At the HSE06 level, BaAgPO4 [I-4] shows a volume of the conventional unit cell of 268.5 Å³ and a number of formula units Z of 2.
According to PET-OMat-S+D3(BJ) (machine-learned potential), B2BrI5 [Pm] has a volume of the unit cell (8 atoms) of 297.0 Å³.